crystal; space group; method; result
ordered Hg0.5Zn0.5Te; P-4m2; phonons at Γ and the response to a field (r²SCAN+rVV10); "ε_s (AMSET input) 16.2; effective polar-mode energy E_po 12 meV"
IrPdGe2; P21/m; r2SCAN meta-GGA; "reflection dip wavelength λ_dip 620 nm; reflectance at the local minimum of the reflection spectrum 45 %"
TiSi in contact with Si(111); -; r2SCAN meta-GGA; interface energy per unit area 1.32 J m⁻²
Ce2N2S; P-3m1; r²SCAN shifted to the HSE06 gap; "long-wavelength refractive index 3.09; optical dielectric constant 9.53; 589 nm refractive index 4.06; zero-frequency electronic birefringence Δn(0) 0.006; birefringence at a wavelength of 589 nm 0.004; absorption threshold for vertical transitions at α = 1 μm⁻¹ 2.14 eV"
Ru2Si; Pnma; isotropic Eliashberg theory in r²SCAN; T_c (isotropic Migdal–Eliashberg) 0.8 K
Fe3CrV2(PO4)6; P1; r²SCAN+U; magnetic moment per atom 0.1 μB/atom
Y3AgSiS7; P63; r2SCAN meta-GGA; "shortest Si–S distance 2.10 angstrom; shortest Ag–S distance 2.42 angstrom; shortest Y–S distance 2.78 angstrom"
LaGaSi; P63/mmc; r2SCAN meta-GGA; "ratio of absorption cross-section to particle volume for a small sphere suspended in water at wavelengths of 400 to 700 nm 18 μm²/μm³; ratio of absorption cross-section to particle volume for a small sphere suspended in water at wavelengths of 700 to 1350 nm 5.1 μm²/μm³"